{"compound": "cubic Hf4Re3Co", "space_group": "Im-3m, no. 229", "method": "r2SCAN", "calculated band gap [eV]": 0.00}
{"compound": "rhombohedral germanium telluride", "experimental value": "optical gap 0.5 eV", "method": "HSE06", "calculated band gap [eV]": 0.78}
{"compound": "monoclinic Ta4Co7Cu", "space_group": "C2/m, no. 12", "system": "(100) biaxial strain, ε∥ = +1%, ε⊥ = 0", "method": "AM05", "calculated band gap [eV]": 0.00}
{"compound": "monoclinic KPdS2", "space_group": "C2/m, no. 12", "method": "r²SCAN+rVV10", "calculated band gap [eV]": 1.22}
{"compound": "tetragonal Tl2CoF5", "space_group": "P4/mmm, no. 123", "method": "r²SCAN+U", "calculated band gap [eV]": 1.83}
{"compound": "tetragonal TiO2 (titanium dioxide)", "space_group": "P42/nmc, no. 137", "system": "lattice fixed to that of ZrO2", "experimental value": "unstrained TiO2 (tetragonal): band gap 3.05 eV", "method": "HSE03", "calculated band gap [eV]": 2.82}
{"compound": "rhombohedral NaTlSe2", "space_group": "R-3m, no. 166", "method": "HSE06", "calculated band gap [eV]": 0.75}
{"compound": "trigonal ScYGaN3", "space_group": "P3m1, no. 156", "system": "lattice fixed to that of ScInGaN3", "method": "PBE", "calculated band gap [eV]": 0.70}
{"compound": "triclinic Pb(AsF6)F3", "space_group": "P-1, no. 2", "method": "HSE06", "calculated band gap [eV]": 3.08}
{"compound": "marcasite-type RuAs2", "space_group": "Pnnm", "experimental value": "optical gap 0.8 eV (300 K, direct, approximate)", "method": "PBEsol", "calculated band gap [eV]": 0.46}
{"compound": "orthorhombic WTe2O7", "space_group": "Pmn21, no. 31", "method": "HSE06", "calculated band gap [eV]": 4.31}
{"compound": "wurtzite aluminum nitride", "system": "+2% isotropic strain within the (0001) plane", "experimental value": "unstrained AlN (adamantine, P63mc): band gap 6.2 eV (300 K)", "method": "GW (G0W0 from PBEsol)", "calculated band gap [eV]": 5.37}
{"compound": "rhombohedral RbPd3AsTe3", "space_group": "R3m, no. 160", "method": "HSE06", "calculated band gap [eV]": 0.38}
{"compound": "smithsonite (zinc carbonate)", "space_group": "R-3c, no. 167", "method": "r2SCAN", "calculated band gap [eV]": 4.37}
{"compound": "trigonal NiCuSb2", "space_group": "P-3m1, no. 164", "method": "r2SCAN", "calculated band gap [eV]": 0.00}
{"compound": "Mg3NF3", "space_group": "Pm-3m", "system": "+2.4% biaxial strain in the (111) plane, other dimensions held", "method": "GW (G0W0 from PBE)", "calculated band gap [eV]": 5.93}